monoclinic C₁₂H₁₄CoF₂N₂O₈ in C2/m by r2SCAN+rVV10 → elastic constant C46 1.3 GPa
orthorhombic intermetallic Ni₂InSn in Pmm2 by DFT-r2SCAN → elastic constant C44 42.9 GPa, elastic constant C55 52.0 GPa, elastic constant C66 52.1 GPa
orthorhombic intermetallic TiZn₄ in Imma by DFT-r2SCAN → elastic constant C44 29.1 GPa, elastic constant C55 67.8 GPa, elastic constant C66 41.7 GPa
tetragonal intermetallic MgInGa₆ in P4/mmm by DFT-r2SCAN → elastic constant C11 67.3 GPa, elastic constant C12 48.7 GPa, elastic constant C13 49.6 GPa, elastic constant C33 69.4 GPa, elastic constant C44 -0.2 GPa, elastic constant C66 11.6 GPa
cubic intermetallic V₃W in Fm3̄m by DFT-r2SCAN → elastic constant C11 300 GPa, elastic constant C12 134 GPa, elastic constant C44 44.5 GPa
tetragonal intermetallic YMg₈Cu₄ in I4/mmm by DFT-r2SCAN → elastic constant C11 126 GPa, elastic constant C12 21.4 GPa, elastic constant C13 34.1 GPa, elastic constant C33 112 GPa, elastic constant C44 22.3 GPa, elastic constant C66 17.3 GPa
monoclinic La₆SbP₂S₃ in C2/m by r2SCAN+rVV10 → elastic constant C46 -11.2 GPa
cubic intermetallic Mg₃Ti₂Al₁₈ in Fd3̄m by DFT-r2SCAN → elastic constant C11 154 GPa, elastic constant C12 53.3 GPa, elastic constant C44 59.6 GPa
triclinic C₁₄H₁₅NO₂ in P1̄ by r2SCAN+rVV10 → elastic constant C24 -1.9 GPa, elastic constant C25 -1.5 GPa, elastic constant C26 2.1 GPa, elastic constant C34 4.8 GPa, elastic constant C35 -3.2 GPa, elastic constant C36 -1.3 GPa
monoclinic intermetallic PdPt₆Zn₂ in C2/m by DFT-r2SCAN → elastic constant C46 -12.5 GPa
Ti(AsO4)F in C2/c by DFT-r2SCAN → elastic constant C46 -5.2 GPa
kieserite-type FeSO₄·H₂O by r2SCAN+U → elastic constant C46 4.6 GPa
CsMnI3 in P63/mmc by r2SCAN+U+rVV10 → elastic constant C11 30.6 GPa, elastic constant C12 10.3 GPa, elastic constant C13 6.0 GPa, elastic constant C33 34.9 GPa, elastic constant C44 1.6 GPa
monoclinic C₇H₅AgN₂ in P2₁/c by r2SCAN+rVV10 → elastic constant C46 -0.3 GPa
monoclinic WO(PO₄) in C2/c by r2SCAN+U → elastic constant C44 37.5 GPa, elastic constant C55 154 GPa, elastic constant C66 42.4 GPa, elastic constant C15 75.7 GPa, elastic constant C25 -2.9 GPa, elastic constant C35 -62.0 GPa
monoclinic MnScF₅ (manganese scandium fluoride) in C2/c by r2SCAN+U (remark: elastically unstable) → elastic constant C44 0.0 GPa, elastic constant C55 53.7 GPa, elastic constant C66 9.5 GPa, elastic constant C15 49.7 GPa, elastic constant C25 -17.1 GPa, elastic constant C35 -14.3 GPa
orthorhombic Hf₃NiIr₂ZnGa₂ in Amm2 by DFT-r2SCAN → elastic constant C44 77.2 GPa, elastic constant C55 107 GPa, elastic constant C66 104 GPa
monoclinic Ag₂SiS₃ in P2₁/c by DFT-r2SCAN → elastic constant C46 1.6 GPa
orthorhombic intermetallic FeCo₆Al₅ in Cmmm by DFT-r2SCAN → elastic constant C44 152 GPa, elastic constant C55 153 GPa, elastic constant C66 68.2 GPa
Mg4RhSn2 in Cmmm by DFT-r2SCAN → elastic constant C11 84.9 GPa, elastic constant C12 53.5 GPa, elastic constant C13 47.3 GPa, elastic constant C22 112 GPa, elastic constant C23 44.9 GPa, elastic constant C33 115 GPa
monoclinic Rb₂SrCeO₄ (rubidium strontium cerium oxide) in P2/m by DFT-r2SCAN → elastic constant C11 144 GPa, elastic constant C12 47.1 GPa, elastic constant C13 31.8 GPa, elastic constant C22 151 GPa, elastic constant C23 34.9 GPa, elastic constant C33 116 GPa
monoclinic Zr₃AsTe₃ in P2₁/m by r2SCAN+rVV10 → elastic constant C46 2.2 GPa
monoclinic intermetallic Mn₂Cu₃Au₄ in C2/m by DFT-r2SCAN → elastic constant C44 64.4 GPa, elastic constant C55 37.6 GPa, elastic constant C66 62.5 GPa, elastic constant C15 17.6 GPa, elastic constant C25 0.4 GPa, elastic constant C35 -15.8 GPa
orthorhombic intermetallic La₃Ga₈Al₃ in Immm by DFT-r2SCAN → elastic constant C44 51.4 GPa, elastic constant C55 61.8 GPa, elastic constant C66 60.9 GPa
orthorhombic intermetallic Ca₆AuGa₅ in Cmmm by DFT-r2SCAN → elastic constant C11 85.8 GPa, elastic constant C12 9.4 GPa, elastic constant C13 38.8 GPa, elastic constant C22 88.4 GPa, elastic constant C23 33.9 GPa, elastic constant C33 59.8 GPa
orthorhombic intermetallic BaCa₂Au₂ in Cmc2₁ by DFT-r2SCAN → elastic constant C11 42.6 GPa, elastic constant C12 33.1 GPa, elastic constant C13 22.8 GPa, elastic constant C22 51.2 GPa, elastic constant C23 22.3 GPa, elastic constant C33 32.2 GPa
monoclinic C₁₀H₂₀O₂ in P2₁ by r2SCAN+rVV10 → elastic constant C44 6.3 GPa, elastic constant C55 3.5 GPa, elastic constant C66 8.1 GPa, elastic constant C15 -0.2 GPa, elastic constant C25 1.1 GPa, elastic constant C35 0.9 GPa
C6H6CdN10O2S in P-1 by r2SCAN+rVV10 → elastic constant C45 -1.4 GPa, elastic constant C46 -4.4 GPa, elastic constant C56 1.6 GPa
orthorhombic intermetallic ScRhPdPt in Pmmm by DFT-r2SCAN → elastic constant C44 110 GPa, elastic constant C55 115 GPa, elastic constant C66 101 GPa
monoclinic Sr₄Bi₂O (strontium bismuth oxide) in P2₁/m by r2SCAN+rVV10 → elastic constant C11 52.0 GPa, elastic constant C12 12.5 GPa, elastic constant C13 19.3 GPa, elastic constant C22 48.0 GPa, elastic constant C23 14.5 GPa, elastic constant C33 73.9 GPa
La3Rh2In3 in C2/m by DFT-r2SCAN → elastic constant C11 98.7 GPa, elastic constant C12 50.6 GPa, elastic constant C13 30.2 GPa, elastic constant C22 115 GPa, elastic constant C23 38.5 GPa, elastic constant C33 139 GPa
monoclinic RhGeS in P2₁ by DFT-r2SCAN → elastic constant C11 268 GPa, elastic constant C12 75.4 GPa, elastic constant C13 79.7 GPa, elastic constant C22 304 GPa, elastic constant C23 69.3 GPa, elastic constant C33 273 GPa